DFT results

At the a calculation of effective masses (r²SCAN on HSE06's structure, without spin-orbit coupling) level, Cs2PdAuCl5 [P4/mmm] shows a max(m_DOS,e, m_DOS,h) from r2SCAN of 3.38 mₑ.